SevenNet-0 (machine-learned potential) predicts that tetragonal LuScCu2O2S2 (#99) has a cell volume of 113.7 Å³, a number of atoms in the cell of 8 and a volume per atom of 14.21 Å³. PET-OMAD-S+D3(BJ) (machine-learned potential) gives orthorhombic NbVO5 (#31) a cell volume (14 atoms) of 179.3 Å³ and a volume per atom of 12.81 Å³. revPBE predicts that CsCl-type IrZr has a cell volume (Z = 1) of 36.22 Å³. PET-OMAD-S+D3(BJ) (machine-learned potential) gives Ag3VO4 (C2/c) a cell volume of 427.9 Å³ and a number of atoms in the cell of 32. r2SCAN+rVV10 predicts that GeSi4H2Br (C2/m) has a cell volume of 652.8 Å³ and a number of formula units Z of 4. PBEsol gives Cs2Au2SeS5 (C2) a cell volume of 560.2 Å³ and a number of formula units Z of 2. r2SCAN gives HfCoP (P-62m) a cell volume of 121.5 Å³ and a number of atoms in the cell of 9. r2SCAN+U predicts that tetragonal Cr3O4 (#141) has a cell volume (28 atoms) of 291.2 Å³. r2SCAN+SOC predicts that TiNbCu2Si4 (P4mm) has a cell volume (8 atoms) of 110.2 Å³. SevenNet-l3i5 (machine-learned potential) gives cubic Ca2HfSnO6 (#225) a cell volume (40 atoms) of 544.3 Å³ and a volume per atom of 13.61 Å³. r2SCAN predicts that trigonal CoIr (#164) has a cell volume (Z = 2) of 51.16 Å³. r2SCAN predicts that tetragonal BaSrHfSnO6 (#129) has a cell volume (Z = 2) of 280.4 Å³ and a volume per atom of 14.02 Å³. r2SCAN predicts that Ta4Mo3 (C2/m) has a cell volume of 235.6 Å³ and a number of atoms in the cell of 14. HSE06 predicts that tetragonal SrGeP2 (#122) has a cell volume (Z = 4) of 388.4 Å³ and a volume per atom of 24.28 Å³. r2SCAN predicts that trigonal Y3Zr2N4 (#164) has a cell volume of 136.9 Å³ and a number of formula units Z of 1. PBEsol predicts that GaAlP2 (P3m1) has a cell volume of 81.19 Å³ and a number of formula units Z of 1.